Simulation summary

We ran r2SCAN+rVV10 on CrB-type YGe [No. 63] and found that its bulk modulus is 88 GPa.
When Ti3Mo5 [No. 229] is calculated with PET-OMat-S (machine-learned potential), the bulk modulus is 186 GPa.
We ran DFT (PBEsol) on Eu4MgIn3 [R-3m] (on the lattice of Ca4MgIn3) and found that its bulk modulus is 44 GPa.
We ran r2SCAN meta-GGA on Ru4Co2PtNi [No. 38] and found that its bulk modulus is 262 GPa.
We ran r2SCAN meta-GGA on TiCrIr6 [No. 187] and found that its bulk modulus is 308 GPa.
We ran r2SCAN meta-GGA on La5Sn [No. 65] and found that its bulk modulus is 33 GPa.
When NiPtGa6 [No. 12] is calculated with r2SCAN meta-GGA, the bulk modulus is 83 GPa.
We ran MACE-MPA-0 (machine-learned potential) on CrRh3Zn2 [P4/mmm] and found that its bulk modulus is 168 GPa.